First-principles data

Formula, Space group, Functional, Result
B20 nickel monosilicide, P213, PBE, unit cell volume (Z = 4) 92.31 Å³
orthorhombic NiCs2As2, Cmcm, r²SCAN, conventional cell volume 662.4 Å³; number of atoms in the cell 20
Sc2HfO5, Cmcm, PET-MAD-S 1.6 (machine-learned potential), unit cell volume (32 atoms) 429.0 Å³
triclinic RuZrO4, P-1, r²SCAN, cell volume V (72 atoms) 807.1 Å³
rhombohedral lutetium oxide fluoride, R-3m, PBE0-1/3, "unit cell volume (hexagonal axes, 18 atoms) 223.9 Å³"
pyrite-type iridium(IV) oxide, -, PBEsol, conventional cell volume (12 atoms) 116.0 Å³
monoclinic Au2SbO3, P21/c, r2SCAN+rVV10, cell volume V 956.2 Å³; number of formula units Z 12; volume per atom 13.28 Å³
tetragonal CdAlIr4Sr4Si2, I4mm, HSE06, unit cell volume 581.3 Å³; number of formula units Z 2; volume per atom 24.22 Å³
rhombohedral Rh4BaO8, R-3m, r²SCAN, unit cell volume (hexagonal axes) 595.1 Å³; number of formula units Z 3
WB4, P63/mmc, HSEsol, volume of the unit cell 80.90 Å³; number of formula units Z 2
monoclinic Sc4TeSe5, C2, HSE06, cell volume 504.8 Å³; number of formula units Z 2
orthorhombic Ir4Ru2NbTa, Pmm2, MACE-MPA-0 (machine-learned potential), unit-cell volume 121.2 Å³; number of atoms in the cell 8
orthorhombic Pt3NiV2, Cmmm, r²SCAN, cell volume V 167.2 Å³; number of atoms in the cell 12; volume per atom 13.93 Å³
orthorhombic Mn2Li2Si2O7, Ama2, r2SCAN+U+rVV10, conventional cell volume (52 atoms) 559.0 Å³; volume per atom 10.75 Å³
monoclinic AuAgF3, P21/c, r²SCAN, unit cell volume (Z = 4) 295.0 Å³
SnSi4GeC4, Cm, HSE06, cell volume 259.3 Å³; number of formula units Z 2; volume per atom 12.96 Å³
rhombohedral silver tantalate, R-3c, r²SCAN, "unit cell volume (hexagonal axes, Z = 6) 363.3 Å³"
rhombohedral Cd5SeTe4, R3m, bond-order (force field), volume of the conventional unit cell (hexagonal axes) 979.9 Å³; number of formula units Z 3; volume per atom 32.66 Å³
TlAl3P4S16, P-4, HSE06+D3, cell volume V (24 atoms) 523.4 Å³; volume per atom 21.81 Å³
triclinic AuMgF5, P-1, r²SCAN, cell volume 95.48 Å³; number of atoms in the cell 7
trigonal Mo4Bi3As3Te8, P3, r2SCAN+rVV10, unit cell volume (Z = 1) 529.4 Å³
manganese(II) metasilicate clinopyroxene, -, r²SCAN, conventional cell volume (40 atoms) 460.8 Å³; volume per atom 11.52 Å³
hexagonal germanium(IV) oxide, -, SevenNet-0+D3(BJ) (machine-learned potential), cell volume V (9 atoms) 122.4 Å³; volume per atom 13.59 Å³
monoclinic BiSi2O4, C2, r2SCAN+rVV10, conventional cell volume (154 atoms) 2513 Å³
monoclinic NbBaP2O8, C2/m, HSE06, volume of the conventional unit cell 354.8 Å³; number of atoms in the cell 24; volume per atom 14.78 Å³
hexagonal Ru5Mo3, P-6m2, r²SCAN, unit cell volume (8 atoms) 114.2 Å³; volume per atom 14.27 Å³
hexagonal AlRuU, P-62m, r²SCAN, unit-cell volume 165.6 Å³; number of formula units Z 3
Ta2TiVGe4, P2/m, PET-OMat-S (machine-learned potential), unit-cell volume (8 atoms) 139.3 Å³; volume per atom 17.41 Å³
B20 manganese silicide, -, r2SCAN+D3, volume of the unit cell (8 atoms) 93.20 Å³; volume per atom 11.65 Å³
rhombohedral MoCa3O6, R-3, HSE06, "conventional cell volume (hexagonal axes, Z = 6) 830.9 Å³"
Li5H4F, C2/m, PBEsol, volume of the unit cell (20 atoms) 159.7 Å³
tetragonal GaRu3, I4/mmm, PBEsol, cell volume V 107.8 Å³; number of atoms in the cell 8